Computed values

- trigonal Na$_{2}$CoNiO$_{4}$ [P$\bar{3}$m1]: PBEsol (remark: another spin order may be lower) total spin moment per formula unit 1.02 μB